At the HSE level, K2MgSi2N4 in C222, orthorhombic shows an E_form of -0.76 eV per atom. At the PET-OMAD-S (machine-learned potential) level, ordered Ga0.25Al0.75N in P-4m2, tetragonal (+3% uniaxial strain along [001], other dimensions held) shows a lowest q = 0 optical phonon frequency ν_opt (minus sign if imaginary) of 171.5 cm⁻¹. According to GGA-PBEsol, Ti2MoB6 in R-3m, rhombohedral has an E_form of -0.91 eV per atom. According to r²SCAN, hcp cadmium in P63/mmc, hexagonal (+1.5% shear strain between [0001] and [11-20]) has a lowest q = 0 optical phonon frequency ν_opt (minus sign if imaginary) of 36.26 cm⁻¹. According to a study of an altermagnet's splitting in HSE06 (with r²SCAN+rVV10's k-mesh correction), AgMnCl3 in P6322, hexagonal (remark: from a coarse k-mesh) has a HSE06 mean altermagnetic band splitting of 0.056 eV. According to vdW-DF-C09, Al2NP in R3m (remark: without LO-TO splitting) has an ω_max(Γ) of 633 cm⁻¹. According to r²SCAN, CaCu3Zn2 in P6/mmm, hexagonal has an E_form of -0.20 eV per atom. At the DFT-LDA level, RbMoO3F in P2/m, monoclinic shows an E_form of -2.50 eV per atom.